First-principles data

According to OFR2, WNb5 (C2/m, no. 12) has a density of states within about 0.2 eV of the Fermi energy of 1.222 states/eV per atom.
At the r2SCAN+rVV10 level, Re2NS2Cl11 (C2/c, no. 15) shows a modulus of the Re atomic spin moment with SO coupling of 1.27 μ_B.
At the PBEsol level, the (010) face of CdCu2SiSSe3 (Cm, no. 8) (4.0 Å thin film) shows a conduction band minimum below the vacuum level of 3.9 eV.
According to r2SCAN+U, Cu2Fe3VP6O24 (P1, no. 1) has a formation energy per atom of -2.1 eV atom⁻¹.